Simulation summary

InSb (indium antimonide) (No. 166)
functional: r2SCAN+rVV10
rigidity modulus: 19 GPa
Young's modulus: 51 GPa
observed: InSb (F-43m): shear modulus 23 GPa (isotropic average); InSb (zincblende, F-43m): Young's modulus 61.9 GPa (isotropic polycrystal average)

YC2 (yttrium dicarbide) (No. 12)
functional: r2SCAN
density of states at the Fermi energy: 0.088 per eV per atom

L10 NiCu
functional: r2SCAN
m(Ni): 0.37 μB

Tl2LiMnH6 (P-3m1), at 6 GPa
functional: HSE06
max. atomic spin moment ms: 1.673 μB